Crystal & Symmetry & Case & Method & Remark & Result \\
\hline
Co₂NiPt (110) & Cmcm & - & DFT (r2SCAN) & - & surface energy per unit area 2.2 J/m2 \\
O₂Rb₃Tl & Pmmn & - & r²SCAN+rVV10 & - & conduction-band effective mass 0.88 mₑ \\
C₄Sc₂Zr₃ & C2/m & Hf substitutional on Zr (Hf_Zr) (6-fold site), 1-in-9 replacement & hybrid DFT (HSE06) & - & energy of substitution -0.1 eV \\
Cd₅HgO₆ & C2/m & - & DFT (r2SCAN) & - & average partial charge on mercury by Bader partitioning 0.95 e; average partial charge on cadmium by Bader partitioning 1.26 e; average partial charge on oxygen by Bader partitioning -1.21 e \\
IrNi₅Ti₂ & Pbam & - & DFT (r2SCAN) & - & local magnetic moment on Ti -0.05 μ_B; local magnetic moment on Ir 0.06 μ_B \\
MgPTe₃ & C2/m & T/K = 300 & r²SCAN+rVV10 & - & phononic part of the thermal conductivity for heat flow along the crystallographic a axis 3.0 W/mK; lattice thermal conductivity along [010] 2.9 W/mK; c-axis lattice thermal conductivity 0.78 W/mK \\
IO2F & Cc & - & LDA+SOC & - & calculated minimum direct energy gap 2.415 eV \\
perovskite strontium metagermanate & - & - & revTPSS & - & E_form -2.3 eV/atom \\
HgS₄SnTl₂ & I4̄2m & 119Sn Mössbauer parameters & r²SCAN+rVV10 & - & Sn IS vs. CaSnO₃ or SnO₂ 1.38 mm/s; quadrupole splitting ΔEQ of Sn 0.26 mm/s; Sn-site Vzz -3.15 ×10²¹ V/m²; asymmetry parameter η of the Sn EFG tensor 0.00 \\
CuFe₄Rh₅ & P4/mmm & - & DFT (r2SCAN) & - & calculated E_gap 0.0 eV \\
CoCuFe₂ (112) & I4/mmm & - & DFT (r2SCAN) & - & surface energy per unit area 2.3 J/m2 \\
VIr & Cmcm & - & DFT (r2SCAN) & - & n(V 3d) per atom summed over filled states 3.9; occupied V 3d band centre relative to EF -2.67 eV; n(Ir 5d) per atom summed over filled states 7.9; occupied Ir 5d band centre relative to EF -4.05 eV \\
Ba2Au5In3 & P-4m2 & - & DFT (r2SCAN) & - & resistivity–mean free path product along the worst axis 58.6 ×10⁻¹⁶ Ω m² \\
Ba2Sr2BiSbO & I4mm & - & r²SCAN+rVV10 & - & average phonon frequency of the Ba atoms 76 cm-1; average phonon frequency of the Sr atoms 119 cm-1; average phonon frequency of the Bi atoms 69 cm-1; average phonon frequency of the Sb atoms 93 cm-1; average phonon frequency of the O atoms 260 cm-1 \\
sodium metathioantimonite (NaSbS₂) & - & (001) surface slab, approximately 11 Å thick & hybrid DFT (HSE06) & - & calculated minimum direct energy gap 0.892 eV \\
Na3GaCr2O6 & C2/m & - & r²SCAN+U & - & net magnetization 0.0 μB per atom \\
Ag₂Eu & Imma & - & DFT (r2SCAN) & - & unscreened Drude plasma frequency ħω_p 3.98 eV; lowest principal unscreened plasma frequency 3.65 eV; lowest-energy plasmon 8.33 eV; −ε′/ε″ (633 nm) 0.64; solar absorptance αs (opaque) 36 %; T_vis of a 10 nm film 35 % \\
RaGdAgTe3 & Cmcm & - & r²SCAN+rVV10 & - & Gd spin moment magnitude (with SOC) 6.99 μ_B \\
Tb/ZnTe(110) stack & - & - & DFT (r2SCAN) & - & interface energy per unit area -2.33 J/m2 \\
Rb4CePa3O12 & Im-3m & - & DFT (r2SCAN) & - & DOS(EF) (with SOC) 0.21 per eV per atom \\
BeTe₂Zn & P4̄m2 & - & hybrid DFT (HSE06) & - & atomic volume 26 Å³/atom \\
CoRh₃Sc₄ & Pmmm & - & DFT (r2SCAN) & metallic, and in good metals electrons carry most of the heat & Pugh's ductility index (B/G) 2.17; longitudinal sound velocity 5.60 km s⁻¹; transverse elastic wave velocity vt 2.99 km s⁻¹; average acoustic velocity 3.34 km s⁻¹; Debye temp. 392 K; κ_min 1.0 W/mK \\
Fe2CoB2 & P4/mbm & - & DFT (PBEsol) & - & calculated E_gap 0.0 eV \\
CuMn₂O₆ & P3̄1m & - & r²SCAN+U+rVV10 & - & resistivity–mean free path product along the worst axis 47.6 ×10⁻¹⁶ Ω m²; transport spin polarisation 100 % \\